Within HSE06+SOC, the In₀.₆₂₅Ga₀.₃₇₅As–In₀.₅₆₂₅Al₀.₄₃₇₅As heterointerface, (001) orientation, at the in-plane lattice constant of InP is found to have an electron barrier from the first layer into the second of 0.512 eV, a hole barrier from the first layer into the second of 0.246 eV, a calculated first layer's gap of 0.536 eV and a calculated second layer's gap of 1.293 eV.

the MgSe₀.₂₅Te₀.₇₅–MgSe₀.₇₅Te₀.₂₅ heterointerface, (001) orientation, at the in-plane lattice constant of MgSe₀.₅Te₀.₅ was studied in HSE06+SOC, where its electron barrier from the first layer into the second equals -0.341 eV, its hole barrier from the first layer into the second equals 0.359 eV, its calculated first layer's gap equals 2.82 eV and its calculated second layer's gap equals 2.84 eV.

Si0.03125Ge0.96875/ZnS0.375Se0.625 on Ge(110) was studied in HSE06+SOC (remark: this method failed a lab check: barrier for electrons), where its electron barrier from the first layer into the second equals -0.004 eV.

In0.4375Al0.5625P/In0.1875Al0.1875Ga0.625As on AlP0.5625Sb0.4375(001) was studied in HSE06+SOC, where its electron barrier from the first layer into the second equals -0.143 eV, its hole barrier from the first layer into the second equals -0.599 eV, its calculated first layer's gap equals 1.95 eV and its calculated second layer's gap equals 1.21 eV.

the KTaO₃–LaAl₀.₇₅Lu₀.₂₅O₃ heterointerface, (001) orientation, at the in-plane lattice constant of LaAl₀.₇₅Lu₀.₂₅O₃ was studied in a dielectric-dependent hybrid+SOC (remark: this method failed a lab check: barrier for electrons), where its electron barrier from the first layer into the second equals 2.589 eV.

Within HSE06+SOC, In0.5625Ga0.4375As/Al0.0625Ga0.9375As0.25Sb0.75 on InP(001) is found to have an electron barrier from the first layer into the second of 0.692 eV, a hole barrier from the first layer into the second of -0.594 eV, a calculated first layer's gap of 0.601 eV and a calculated second layer's gap of 0.699 eV.

Within HSE06+SOC, the Hg₀.₅₆₂₅Zn₀.₄₃₇₅S₀.₉₃₇₅Se₀.₀₆₂₅–Hg₀.₄₃₇₅Zn₀.₅₆₂₅S heterointerface, (110) orientation, at the in-plane lattice constant of ZnSe is found to have an electron barrier from the first layer into the second of 0.182 eV, a hole barrier from the first layer into the second of 0.146 eV, a calculated first layer's gap of 1.370 eV and a calculated second layer's gap of 1.699 eV.

Within HSE06+SOC, the Hg₀.₃₇₅Mg₀.₆₂₅Se–Zn₀.₈₁₂₅Cd₀.₁₂₅Mg₀.₀₆₂₅Te heterointerface, (001) orientation, at the in-plane lattice constant of GaSb is found to have an electron barrier from the first layer into the second of 1.149 eV, a hole barrier from the first layer into the second of -0.926 eV, a calculated first layer's gap of 1.657 eV and a calculated second layer's gap of 1.880 eV.

β-Al0.25In0.25Ga1.5O3/β-Al0.25Ga1.75O3 on β-Al0.5In0.25Ga1.25O3(−201) was studied in a dielectric-dependent hybrid+SOC, where its electron barrier from the first layer into the second equals 0.0438 eV, its calculated first layer's gap equals 5.00 eV and its calculated second layer's gap equals 5.14 eV.

Within HSE06+SOC, the GaSb–InAs₀.₆₈₇₅Sb₀.₃₁₂₅ heterointerface, (110) orientation, at the in-plane lattice constant of InAs is found to have an electron barrier from the first layer into the second of -0.765 eV, a hole barrier from the first layer into the second of 0.225 eV, a calculated first layer's gap of 0.619 eV and a calculated second layer's gap of 0.079 eV.

Within HSE06+SOC, GaAs/Al0.6875Ga0.3125As on GaAs(110) is found to have an electron barrier from the first layer into the second of 0.252 eV, a hole barrier from the first layer into the second of 0.393 eV, a calculated first layer's gap of 1.30 eV and a calculated second layer's gap of 1.95 eV.

the Zn₀.₀₆₂₅Cd₀.₉₃₇₅Te–CdS₀.₁₈₇₅Te₀.₈₁₂₅ heterointerface, (001) orientation, at the in-plane lattice constant of CdSe₀.₃₁₂₅Te₀.₆₈₇₅ was studied in HSE06+SOC, where its electron barrier from the first layer into the second equals -0.242 eV, its hole barrier from the first layer into the second equals 0.155 eV, its calculated first layer's gap equals 1.273 eV and its calculated second layer's gap equals 1.186 eV.